Computed values

| Formula | Symmetry | Method | Result |
|---|---|---|---|
| SrCaCu2As2 | P-3m1 | r2SCAN | conventional cell volume 126.5 Å³; number of atoms in the cell 6 |
| RbAuSe$_2$ | P2/m, no. 10 | r2SCAN+rVV10 | unit-cell volume (4 atoms) 121.8 Å³; volume per atom 30.44 Å³ |
| PtNiCu2 | R3m | EAM (force field) | unit cell volume (hexagonal axes, Z = 3) 146.3 Å³ |
| RuIr$_3$B | P3m1, no. 156 | r2SCAN | cell volume (5 atoms) 63.25 Å³ |
| InSb$_{31}$O$_{48}$ | P1, no. 1 | r2SCANh | volume of the unit cell 1366 Å³; number of atoms in the cell 80 |
| Al2Ge2O7 | C2/c | SevenNet-0 (machine-learned potential) | cell volume V 522.4 Å³; number of formula units Z 4 |
| ZnCd$_5$Se$_6$ | P31m, no. 157 | WC | unit cell volume 329.1 Å³; number of formula units Z 1 |
| Nb$_2$WGe$_6$ | C222, no. 21 | r2SCAN+SOC | unit cell volume 284.2 Å³; number of formula units Z 2 |
| Hf2S3Te | P3m1 | HSE06+D3(BJ) | cell volume 137.3 Å³; number of formula units Z 1 |
| AlZr3 | Pmm2 | r2SCAN | volume of the unit cell 85.83 Å³; number of atoms in the cell 4 |
| Nd2O3 | Ia-3 | r2SCAN | cell volume V 1382 Å³; number of atoms in the cell 80; volume per atom 17.28 Å³ |
| MgBePb$_2$As$_4$ | I$\bar{4}$, no. 82 | PET-OMAD-S (machine-learned potential) | unit cell volume 411.8 Å³; number of atoms in the cell 16 |